First-principles data

BeSnPSb [Cc]; HISS; unit-cell volume (Z = 4) 370.9 Å³
Y3MgC3 [No. 51]; r2SCAN+rVV10; unit-cell volume 266.7 Å³; number of formula units Z 2
φ-AgIn2 [No. 140]; r2SCAN meta-GGA; unit-cell volume 268.9 Å³; number of formula units Z 4
Be2Cd2STe3 [No. 25]; MACE-MPA-0 (machine-learned potential); unit-cell volume 213.3 Å³; number of formula units Z 1
Cs5BaMg6Mn6Bi12 [Pmmm]; r2SCAN meta-GGA; unit-cell volume (30 atoms) 1028 Å³
BaNpVO6 [No. 149]; r2SCAN meta-GGA; unit-cell volume (Z = 1) 142.5 Å³
ScFe6Al6 [Immm]; GGA-PBE; unit-cell volume (Z = 2) 356.2 Å³; volume per atom 13.70 Å³
TiGeO4 [No. 88]; DFT-LDA; unit-cell volume (24 atoms) 220.9 Å³; volume per atom 9.203 Å³